Calculated properties

We ran PET-OMat-S (machine-learned potential) on Nb2SnC MAX phase in P63/mmc and found that its volume of the conventional unit cell is 128.7 Å³ and its number of atoms in the cell is 8.
When Ni9Pt in P4/mmm is calculated with r2SCAN, the unit cell volume is 111.3 Å³ and the number of atoms in the cell is 10.
When CsNaMg2Sb2 in P-3m1 is calculated with r2SCAN, the volume of the unit cell is 195.3 Å³, the number of formula units Z is 1 and the volume per atom is 32.55 Å³.
When MoAl in Pmma is calculated with PET-OMAD-S (machine-learned potential), the volume of the unit cell is 59.66 Å³ and the number of atoms in the cell is 4.
When NiAs-type TiSb is calculated with PBE, the cell volume is 88.42 Å³, the number of atoms in the cell is 4 and the volume per atom is 22.11 Å³.
When Zn2SeF2 in P-4m2 is calculated with r2SCAN+rVV10, the volume of the conventional unit cell is 100.9 Å³ and the number of formula units Z is 1.
We ran r2SCAN+U on NaInWF6 in P-31c and found that its cell volume (Z = 2) is 328.3 Å³.
We ran PBEsol on SrCa5SnGeO2 in Amm2 and found that its unit cell volume is 436.9 Å³ and its number of atoms in the cell is 20.
We ran r2SCAN+D3(BJ)+SOC on Mg3Zn3S2Te2Se2 in Cm and found that its unit cell volume is 597.7 Å³ and its number of formula units Z is 2.
We ran r2SCAN on Mn3Ni2Si in Fd-3m and found that its cell volume V (96 atoms) is 1217 Å³ and its volume per atom is 12.68 Å³.
When Co2Zr2TiGe4 in Cm is calculated with r2SCAN, the conventional cell volume (18 atoms) is 282.5 Å³.
When Ge3Sn3N8 in R3 is calculated with PBE, the volume of the conventional unit cell (hexagonal axes) is 567.0 Å³ and the number of formula units Z is 3.